DFT results

monoclinic HfO2 in P21/c, Y on Hf's site next to interstitial Li | hybrid DFT (HSE06) | pair binding energy (energy released on pairing) for Y_{Hf}⁰ + Li_{i}¹⁺ → (Y_{Hf}–Li_{i})¹⁺ 0.12 eV | pair binding energy (energy released on pairing) for Y_{Hf}¹⁻ + Li_{i}¹⁺ → (Y_{Hf}–Li_{i})⁰ 0.30 eV
NiRhPd in Cm | DFT (r2SCAN) | net magnetic moment μ 0.72 μB/atom
TiTaPt2 in Cmmm | DFT (r2SCAN) | first-neighbor distance r(Pt–Pt) 2.80 Å | NN Ti–Ta separation 2.80 Å
SmMn4Al8 in I4/mmm | DFT (r2SCAN) (remark: metallic, and in good metals electrons carry most of the heat) | B/G ratio 1.18 | longitudinal sound velocity v_L 6.50 km s⁻¹ | transverse speed of sound 4.10 km s⁻¹ | Debye velocity 4.51 km s⁻¹ | Debye temperature θ_D 537 K | lower limit of lattice thermal conductivity 1.3 W/m-K
HfO2–SiO2–TiO2 glass (58 mol% HfO2, 29 mol% SiO2, 13 mol% TiO2) | r2SCAN+rVV10 (remark: a learned potential made the glass) | electronic contribution to the dielectric constant 3.75 | zero-frequency dielectric constant 14.6
Si5CGe4 in I-4m2 | DFT (LDA) | frequency of the lowest Γ-point optical mode (negative values denote imaginary frequencies) 80.11 cm⁻¹
Cs2BeF4 in Pnma, CB electrons | HSE06 with spin–orbit coupling | S at carrier concentration 1e+18 cm⁻³ and T = 900 K -536 μV K⁻¹ | S at carrier concentration 1e+19 cm⁻³ and T = 900 K -339 μV K⁻¹ | S at carrier concentration 1e+20 cm⁻³ and T = 900 K -158 μV K⁻¹
BaAgNbS4 in P21/m, p-type transport | HSE06 with spin–orbit coupling | S at carrier concentration 1e+18 cm⁻³ and T = 600 K 702 μV K⁻¹ | S at carrier concentration 1e+19 cm⁻³ and T = 600 K 504 μV K⁻¹ | S at carrier concentration 1e+20 cm⁻³ and T = 600 K 310 μV K⁻¹ | S at carrier concentration 1e+21 cm⁻³ and T = 600 K 142 μV K⁻¹
Y4GeSbTe2 in P2/m | r2SCAN+rVV10 | reflectance dip wavelength 430 nm | reflectance at the dip minimum 31 %
YFeCoB2 in I-4m2 | DFT (r2SCAN) | bare Drude plasma energy 2.46 eV | minimum unscreened plasma energy over polarizations 1.94 eV | lowest plasmon energy ħω_pl 18.02 eV | solar absorptance α_s (opaque) 51 % | fraction of daylight transmitted by a 10-nm-thick film 36 % | hyperbolic bandwidth 0.00 eV
C6H4Cl2CuN2 in P21/c | r2SCAN+rVV10 | E_above_hull 283 meV atom⁻¹ | E_coh 4.88 eV/atom | theoretical density 2.02 g/cc
film of cubic CsCl (110) on cubic BAs (110) | r2SCAN+rVV10 | work of separation (WoS) 0.25 J/m² | shortest interatomic distance across the interface 3.62 Å | interfacial dipole -0.49 eV
Rb3HoTm2S6 in C2/m | r2SCAN+rVV10 (remark: 4f levels left out) | theoretical direct band gap 3.05 eV
Nb2CSe2 in R-3m | r2SCAN+rVV10 | average Bader charge of Nb 1.66 e | average Bader charge of C -1.89 e | average Bader charge of Se -0.71 e
film of cubic ZnS (110) on cubic BeS (110) | r2SCAN+rVV10 | work of separation (WoS) 0.168 J/m² | shortest interatomic distance across the interface 2.23 Å | interfacial dipole -0.304 eV
Sr2ScWO6 in P-1 | r2SCAN+U shifted to the HSE06 gap | refractive index at 589 nm in a direction 39° from the a axis 2.23 | refractive index n at 39° from [010] (λ = 589 nm) 2.35 | refractive index (589 nm, 37° from c) 2.37
SrSn2Cl6·5H2O in C2/c, In on Sn's site | r2SCAN+rVV10 with HSE06 band edges | zero-phonon transition energy for electron capture by the q = 0 defect 2.90 eV | reorganization energy for electron capture by the q = 0 defect 1.39 eV | mean phonon energy ħω for electron capture at q = 0 40 meV | lower-bound Huang-Rhys factor for capture of an electron by the defect with charge 0 34.8 | classical CC-diagram barrier to nonradiative electron trapping by a defect of charge 0 0.41 eV | luminescence peak if a centre of charge 0 captures an electron radiatively 1.51 eV
TaMoGaB3(0 1 0) slab in Cmcm | DFT (r2SCAN) | surface energy 1.25 J/m²
AgIn5Te4Se4 in P-42m | r2SCAN+rVV10 | barycentre of the filled part of the Te 5s band referenced to the valence band edge E_v -10.96 eV | tellurium 5p occupation number per atom 4.4 | barycentre of the filled part of the Te 5p band referenced to the valence band edge E_v -2.38 eV | selenium 4p occupation number per atom 4.5 | barycentre of the filled part of the Se 4p band referenced to the valence band edge E_v -3.34 eV
Sc2CSe in P63/mmc | DFT (r2SCAN) | elastic shear modulus 88.8 GPa | E-modulus 215 GPa | Poisson's ratio 0.21 | theoretical density 4.59 g/cc | K 123 GPa | elastic anisotropy (universal index) 0.01
K2AlTlTe4 in I-42m | DFT (PBEsol) | V/N 32.6 Å3/atom
V6Cr5Ir in Immm | r2SCAN with spin–orbit coupling | spin part of the magnetisation 0.15 T
CaMo2O4 in Pmmn, at 300 K | r2SCAN+U | phononic part of the thermal conductivity 11 W/m-K | lattice contribution to thermal conductivity in the isotopically pure limit 11 W/m-K | phonon thermal conductivity for a grain size of 100 nm 6.7 W/m-K | lattice contribution to the thermal diffusivity 4.4 mm²/s | C_V/V 2.42 MJ/(m³ K) | heat-capacity-weighted relative anharmonic linewidth (% of phonon frequency) 1.0
Y3Cu2 in P4/mbm, reaction: uptake_H2 | the RPA on a reaction (on r2SCAN's orbitals) | energy released by reactive uptake of H2 in the random-phase approximation 2.42 eV per molecule
Si0.53Al0.47O0.94N0.55 glass | r2SCAN+rVV10 (remark: a learned potential made the glass) | specific heat capacity in the harmonic approximation at 500 K 0.985 kJ/(kg K) | specific heat capacity in the harmonic approximation at 600 K 1.05 kJ/(kg K)
CoNi7 in Fm-3m, (001) plane strained biaxially by -0.5% | MEAM (force field) | strain energy 0.435 meV atom⁻¹ | avg. in-plane stress (+ = tension) -1.283 GPa
Ag (111) on BaO (110) | r2SCAN+rVV10 with HSE06 band edges | n-type Schottky barrier 1.36 eV
La3Ag4In4 in Immm | DFT (r2SCAN) | resistivity–mean free path product along the worst axis 33.4 ×10⁻¹⁶ Ω m² | degree of transport spin polarisation 5 %
Mg2LaTaO6 in R-3 | DFT (r2SCAN) | frequency of the lowest Γ-point optical mode (negative values denote imaginary frequencies) 69.02 cm⁻¹ | average ε_∞ 3.981 | static refractive index n(0) averaged over directions 1.995 | Δn (n_e − n_o) 0.045
PbZrO4 in I41md | DFT (r2SCAN) | ferroelectric switching barrier (upper bound) 333 meV atom⁻¹ | upper bound to the double-well depth of the polar distortion 292 meV atom⁻¹ | upper bound on the theoretical polarization switching field 88.7 MV/cm | excess energy of the non-polar reference phase over the polar crystal 292 meV atom⁻¹
YAl2Ge2 in P-3m1, V_{Y}⁰, at the Y-rich extreme | DFT (r2SCAN) | formation enthalpy 2.11 eV
Y10RuZn3 in P63/mmc | DFT (r2SCAN) | 4d-projected local density of states at the Fermi level per eV per yttrium atom 0.85 | 4d-projected local density of states at the Fermi level per eV per ruthenium atom 0.22 | 3d-projected local density of states at the Fermi level per eV per zinc atom 0.011